DFT results

Q: What does r2SCAN+rVV10 give for FrCeZnTe3 (space group Cmcm, orthorhombic)?
A: The net spin moment is 0.00 μB/atom.

Q: What does r2SCAN+rVV10 give for SrCoP (space group P4/nmm, tetragonal)?
A: The single-crystal elastic constant C11 is 135 GPa, the single-crystal elastic constant C12 is 2.4 GPa, the single-crystal elastic constant C13 is 21.4 GPa, the single-crystal elastic constant C33 is 51.8 GPa, the single-crystal elastic constant C44 is 16.0 GPa and the single-crystal elastic constant C66 is 53.4 GPa.

Task: estimate the HSE06 result for KSnSe3 (space group P-1, triclinic).
Answer: calculated minimum direct band gap 1.92 eV, calculated fundamental gap including spin–orbit effects 1.55 eV and calculated SOC-corrected minimum direct gap 1.89 eV

Task: estimate the PBEsol result for Ca4Bi2O (space group I4/mmm) (remark: without LO-TO splitting).
Answer: highest-frequency Γ mode without LO–TO splitting 313 cm⁻¹

Task: estimate the HSE06 + SOC result for ordered Sb2Se1.5S1.5 (space group P21/m, monoclinic).
Answer: S (undoped, 900 K) -544 μV K⁻¹

Task: estimate the r2SCAN+D3(BJ) result for Al2PAsO8 (space group Cmmm, orthorhombic) (constrained to the Al2PSbO8 lattice).
Answer: softest optical mode frequency at q = 0 (negative if unstable) 208.4 cm⁻¹, average high-frequency dielectric constant 3.754 and zero-frequency electronic refractive index (directional average) 1.938

Task: estimate the r2SCAN result for the (130) surface plane of ordered Mg0.2Zn0.8Te (space group I-4, tetragonal).
Answer: surface formation energy 0.39 J/m2

Q: What does r2SCAN give for La12Co6Cu (space group Im-3, cubic)?
A: The slope of ln(magnetic moment) vs. ln(volume) is 2.58 and the bulk modulus (K) is 35.1 GPa.